Calculated properties

With HSE06 + spin-orbit coupling, we obtain for CB electrons in Y2Mo4O15 (#14) a thermoelectric power (TEP) at 900 K with doping of 1e+18 per cubic centimetre of -740 μV/K, a thermoelectric power (TEP) at 900 K with doping of 1e+19 per cubic centimetre of -542 μV/K, a thermoelectric power (TEP) at 900 K with doping of 1e+20 per cubic centimetre of -344 μV/K and a thermoelectric power (TEP) at 900 K with doping of 1e+21 per cubic centimetre of -148 μV/K.